Calculated properties

Q: What does r2SCAN + SOC give for electrons in CaGa2SnO6 (R-3, #148)?
A: The peak relaxation-time-normalized power factor at 300 K is 2.5 ×10¹⁰ W/(m K² s), the peak relaxation-time-normalized power factor at 600 K is 7.0 ×10¹⁰ W/(m K² s) and the peak relaxation-time-normalized power factor at 900 K is 13 ×10¹⁰ W/(m K² s).